Simulation summary

| Crystal | Symmetry | Functional | Result |
|---|---|---|---|
| Sr8ON4 | F-43m | r2SCAN+rVV10 | second-order elastic constant C11 58.8 GPa; second-order elastic constant C12 40.3 GPa; second-order elastic constant C44 28.8 GPa |
| C14H18Br2I2N2 | P-1 | r2SCAN+rVV10 | second-order elastic constant C44 10.2 GPa; second-order elastic constant C55 3.1 GPa; second-order elastic constant C66 6.4 GPa; second-order elastic constant C14 -1.4 GPa; second-order elastic constant C15 -1.6 GPa; second-order elastic constant C16 0.8 GPa |
| CuMg14CoO16 | Pmmm | r2SCAN+U | second-order elastic constant C11 294 GPa; second-order elastic constant C12 107 GPa; second-order elastic constant C13 109 GPa; second-order elastic constant C22 320 GPa; second-order elastic constant C23 99.3 GPa; second-order elastic constant C33 276 GPa |
| Mg2Ir5AlB2 | P4/mbm | r2SCAN meta-GGA | second-order elastic constant C11 387 GPa; second-order elastic constant C12 160 GPa; second-order elastic constant C13 134 GPa; second-order elastic constant C33 488 GPa; second-order elastic constant C44 115 GPa; second-order elastic constant C66 120 GPa |